{"formula": "monoclinic TlAgAuS2", "sg": "P2/c, #13", "xc": "DFT-r2SCAN", "shortest Au–S bond length [Å]": 2.31, "shortest Ag–S bond length [Å]": 2.63, "shortest Tl–S bond length [Å]": 2.95}
{"formula": "cubic BaCu3Mn4O12", "sg": "Im-3, #204", "xc": "r2SCAN+U", "shortest Cu–O bond length [Å]": 1.91, "shortest Mn–O bond length [Å]": 1.97, "shortest Ba–O bond length [Å]": 2.68}